DFT results

crystal	space group	method	remark	result
CsPSe$_3$	C2/c, #15	r2SCAN+rVV10	-	unit cell volume (Z = 8) 1310 Å³
PbMnSBr$_2$	Cmcm, #63	r2SCAN+U+rVV10	-	unit cell volume (20 atoms) 517.8 Å³; volume per atom 25.89 Å³
Mg$_3$WO$_6$	R$\bar{3}$, #148	DFT-r2SCAN	-	cell volume V (hexagonal axes, Z = 6) 653.4 Å³; volume per atom 10.89 Å³
LaCl	C2/m, #12	optPBE-vdW	-	unit-cell volume (Z = 4) 268.2 Å³; volume per atom 33.52 Å³
BaCuO$_4$	P$\bar{1}$, #2	DFT-PBEsol	-	conventional cell volume 169.3 Å³; number of atoms in the cell 12; volume per atom 14.11 Å³
Ta$_2$FeIr$_2$NiZn$_2$	P$\bar{4}$m2, #115	DFT-r2SCAN	doubtful: it relaxed to a cell whose proportions differ from the given one's by over 8%	cell volume (Z = 1) 111.9 Å³; volume per atom 13.99 Å³
Zn$_3$Al	P4/mmm, #123	DFT-r2SCAN	-	cell volume V (4 atoms) 59.32 Å³; volume per atom 14.83 Å³
InGaBi2	Amm2	MACE-MPA-0 (machine-learned potential)	-	unit cell volume 1143 Å³; number of formula units Z 8